InSnAs (Imm2); r2SCAN+rVV10; cell volume (12 atoms): 365.3 Å³; volume per atom: 30.44 Å³
CoPd2 (Immm); r2SCAN; unit cell volume: 83.34 Å³; number of formula units Z: 2
LiGaS2 (R3m); PET-OMAD-S (machine-learned potential); unit cell volume (hexagonal axes): 235.6 Å³; number of atoms in the cell: 12
NaLaZr2O6 (I-42m); r2SCAN (remark: doubtful); volume of the conventional unit cell (20 atoms): 271.3 Å³
Mn2B (I4/mcm); HSE03; volume of the conventional unit cell (Z = 4): 100.4 Å³; volume per atom: 8.366 Å³
Sn7Si (R3m); r2SCAN; volume of the unit cell (hexagonal axes, 24 atoms): 798.8 Å³; volume per atom: 33.28 Å³
Ga2AlAs3 (Imm2); rSCAN; unit cell volume: 274.1 Å³; number of atoms in the cell: 12
Cs3Nb2BiO9 (P-3m1); PBEsol; unit cell volume: 215.8 Å³; number of atoms in the cell: 15
ZrN (P-62m); PBEsol; unit-cell volume: 77.31 Å³; number of atoms in the cell: 6; volume per atom: 12.88 Å³
Pb4Zr2Sb2O13 (Imm2); r2SCAN; conventional cell volume (Z = 2): 611.1 Å³
zincblende GaP; RPBE; cell volume: 171.3 Å³; number of atoms in the cell: 8
GaSeI (P2_1/m); LDA; conventional cell volume (6 atoms): 180.0 Å³
NiAl7 (P-6m2); PBEsol; conventional cell volume: 122.1 Å³; number of formula units Z: 1
WNbRuCu (P2/m); MACE-MPA-0 (machine-learned potential); volume of the unit cell: 60.19 Å³; number of formula units Z: 1; volume per atom: 15.05 Å³
RbKNaAs (P6_3mc); SOGGA; cell volume (8 atoms): 266.3 Å³; volume per atom: 33.29 Å³
VCo2B4 (Immm); r2SCAN; unit cell volume: 107.4 Å³; number of formula units Z: 2; volume per atom: 7.670 Å³